Simulation summary

PBE run on trigonal InB2N2P (space group P3m1) finished: unit cell volume (6 atoms) = 67.66 Å³